Calculated properties

Task: estimate the a learned potential, on a structure that the potential relaxed and DFT didn't result for Mg2CoNiSi2 (Ama2).
Answer: volume by a learned potential, on a structure that it relaxed and DFT didn't 13.36 Å³ per atom, formation energy by a learned potential, on a structure that it relaxed and DFT didn't -0.365 eV per atom and energy above rivals by a learned potential, on a structure that it relaxed and DFT didn't 45 meV per atom

Q: What does r2SCAN+U give for K2Fe3O2F7 (C2)?
A: The formation energy is -2.5 eV per atom.

Q: What does r2SCAN meta-GGA give for Cu4NiO5 (Imm2)?
A: The density is 6.62 g/cm³, the energy above competing phases is 52 meV/atom and the cohesive energy is 4.23 eV/atom.

Task: estimate the r2SCAN meta-GGA result for Zr2NiRh5B2 (I4/mmm).
Answer: shear modulus 61 GPa and Young's modulus 169 GPa

Task: estimate the DFT (PBEsol) result for cubic Li2S.
Answer: mean electron effective mass 0.39 electron masses

Task: estimate the DD-r2SCANH with spin-orbit coupling result for NaPbF3 (P63).
Answer: excess of the least direct gap over the band gap by DD-r2SCANH 0.41 eV

Q: What does r2SCAN meta-GGA give for SrAl2SnO6 (I-42m)?
A: The hole mass (harmonic mean over directions) is 1.271 m_e.

Q: What does r2SCAN meta-GGA give for Cl/Si1Ge2Si2/NC under 1% tensile strain at a hole sheet density of 2.45×10¹³ cm⁻²?
A: The Stark shift of the gap is 127 meV.

Q: What does DFT (PBEsol) give for Ti2ZnC (R-3m)?
A: The formation energy is -0.6 eV per atom.

Q: What does DFT (PBE) give for Cs2HfTe3 (Cmcm)?
A: The volume is 47 Å³ per atom.

Q: What does r2SCAN+U give for Rb4NiPd3F12 (R-3m)?
A: The volume is 15 Å³ per atom.

Q: What does HSE06 hybrid DFT give for Rb2TlAlF6 (F-43m)?
A: The formation energy is -3.0 eV per atom.

Q: What does r2SCAN meta-GGA give for Cs3NiCoO5 (P3m1)?
A: The density is 4.18 g/cm³, the energy above competing phases is 69 meV/atom and the cohesive energy is 3.91 eV/atom.

Q: What does r2SCAN meta-GGA give for HfZrN2 (P-6m2)?
A: The lowest optical phonon at the zone centre (negative if imaginary) is 152.9 cm⁻¹, the resistivity from phonons at 300 K (in the basal plane) is 37.64 μΩ cm, the resistivity from phonons at 300 K (along c) is 10.29 μΩ cm, the electron-phonon coupling constant λ is 0.425 and the electrons' mean free path at 300 K is 7.747 nm.

Measurements on unstrained CaS (oldhamite, cubic, Fm-3m) find a density of 2.59 g/cm³.
Task: estimate the DFT (PBEsol) result for rock-salt CaS (-1.2% uniaxial strain along [001]).
Answer: density 2.706 g/cm³, mean distance to the nearest neighbour 2.782 Å, shortest distance from Ca to its first shell of neighbours 2.782 Å, longest distance from Ca to its first shell of neighbours 2.821 Å and mean transverse strain 0.174 %

Task: estimate the r2SCAN+rVV10 result for Li3Cu2S3 (R-3m).
Answer: volume 15 Å³ per atom